According to r2SCAN+rVV10, Cs2TlAg2Br7 [I4/mmm] has a unit cell volume (24 atoms) of 792.0 Å³ and a volume per atom of 33.00 Å³.
At the PET-MAD-S 1.6 (machine-learned potential) level, Rb2TeBr4I2 [I4/m, No. 87] shows a cell volume V of 697.4 Å³ and a number of atoms in the cell of 18.
According to PET-OMat-S (machine-learned potential), NiAg2CuO4 [P2/m, No. 10] has a unit cell volume (8 atoms) of 96.69 Å³.
According to EAM (force field), Fe3CoPdNi [Amm2, No. 38] has a conventional cell volume of 145.5 Å³ and a number of atoms in the cell of 12.
According to r2SCAN meta-GGA, Ag2Cr2TiSe6 [P-31m, No. 162] has a unit cell volume (Z = 1) of 232.3 Å³.
At the PET-MAD-S 1.6 (machine-learned potential) level, Mg2Cd5STe6 [Cm, No. 8] shows a conventional cell volume (28 atoms) of 926.6 Å³.
According to DFT (PBEsol), ZrMoWN3 [Imm2] has a cell volume of 132.6 Å³ and a number of atoms in the cell of 12.
According to MACE-MPA-0 (machine-learned potential), BaAgI3 [C2/m, No. 12] has a cell volume of 857.2 Å³ and a number of formula units Z of 4.